CGeSiSn [Cm] by PET-MAD-S 1.6 (machine-learned potential) => unit-cell volume (Z = 4) 292.4 Å³, volume per atom 18.28 Å³
MoNW [Imma] by DFT (PBE) => unit-cell volume 147.5 Å³, number of atoms in the cell 12
Cs2BaCd2Se4 [C2/m] by DFT (PBEsol) => unit-cell volume 613.5 Å³, number of formula units Z 2
Cu2AgSn [Fm-3m] by r2SCAN meta-GGA (remark: doubtful) => unit-cell volume 250.6 Å³, number of atoms in the cell 16, volume per atom 15.66 Å³
FeGaMnV [F4̄3m] by DFT (PBEsol) => unit-cell volume 183.7 Å³, number of formula units Z 4, volume per atom 11.48 Å³
Cr₂Sc [P6₃/mmc] by PET-OMat-S (machine-learned potential) => unit-cell volume 178.3 Å³, number of formula units Z 4
Ag₂AsAuSe₄ [I4̄] by r2SCAN meta-GGA => unit-cell volume (Z = 2) 415.4 Å³
AgMg2AlS4 [Pmn21] by r2SCAN meta-GGA => unit-cell volume (Z = 2) 351.5 Å³, volume per atom 21.97 Å³
Pb5Se4Te [Immm] by rev-vdW-DF2 => unit-cell volume 633.4 Å³, number of atoms in the cell 20
PdPt₅S₁₂ [C2/m] by rev-vdW-DF2 => unit-cell volume (36 atoms) 691.3 Å³
Co₆Mo₇ [R3̄m] by EAM (force field) => unit-cell volume (hexagonal axes) 549.9 Å³, number of formula units Z 3
B₂LaPt₆ [R3̄m] by r2SCAN meta-GGA => unit-cell volume (hexagonal axes) 425.5 Å³, number of formula units Z 3
GaInS₃ [P6₃/mmc] by PET-OMAD-S (machine-learned potential) => unit-cell volume (10 atoms) 209.4 Å³
ordered IrGe₀.₂₅Si₀.₇₅ [R3] by SevenNet-0 (machine-learned potential) => unit-cell volume (hexagonal axes, 24 atoms) 335.9 Å³, volume per atom 14.00 Å³
ScMgPt2Ga4 [Amm2] by r2SCAN meta-GGA => unit-cell volume 271.0 Å³, number of atoms in the cell 16, volume per atom 16.94 Å³
Si₄Ta₃V₂ [P2₁/c] by r2SCAN meta-GGA => unit-cell volume (Z = 2) 259.8 Å³
AlGa₃O₆ [Cm] by DFT (PBEsol) => unit-cell volume 209.8 Å³, number of formula units Z 2
Ge₂N₄Si [Imma] by PET-OMat-S (machine-learned potential) => unit-cell volume 268.4 Å³, number of atoms in the cell 28
Al₄As₅Sc [I4̄] by r2SCAN meta-GGA => unit-cell volume (Z = 2) 479.3 Å³
C₂CsO₆Y [R3̄m] by HSE06 hybrid DFT => unit-cell volume (hexagonal axes) 486.6 Å³, number of atoms in the cell 30
L10 AuCu [P4/mmm] by AM05 => unit-cell volume 28.33 Å³, number of formula units Z 1, volume per atom 14.16 Å³
Ru₃SiV₂ [Cmmm] by r2SCAN meta-GGA => unit-cell volume (24 atoms) 312.7 Å³
Nb₃SeTe₅ [Cm] by PET-OMat-S (machine-learned potential) => unit-cell volume 457.1 Å³, number of atoms in the cell 18
LiHgI3 [C2/m] by rVV10 => unit-cell volume 734.1 Å³, number of formula units Z 4
O₅SSeTl₂ [P1] by r2SCAN meta-GGA => unit-cell volume (Z = 1) 171.9 Å³
AlIn₂O₆Sc [P4/mmm] by DFT (PBEsol) => unit-cell volume (Z = 1) 113.9 Å³
Ca3Fe2O6 [R-3c] by DFT (PBEsol) => unit-cell volume (hexagonal axes, Z = 6) 733.9 Å³, volume per atom 11.12 Å³
GaS [R3m] by PBEsol+D3(BJ) => unit-cell volume (hexagonal axes) 245.6 Å³, number of atoms in the cell 12, volume per atom 20.47 Å³
C₆H₆AgClO₄ [Cmcm] by r²SCAN+rVV10 => unit-cell volume (Z = 4) 706.3 Å³
Ti2Li [I4/mmm] by DFT-LDA => unit-cell volume (Z = 2) 101.7 Å³
LaBiSc2O6 [Pmn21] by DFT (PBEsol) => unit-cell volume 260.9 Å³, number of formula units Z 2, volume per atom 13.05 Å³
Ca2Ni6SiC [R-3m] by r2SCAN meta-GGA => unit-cell volume (hexagonal axes) 408.0 Å³, number of formula units Z 3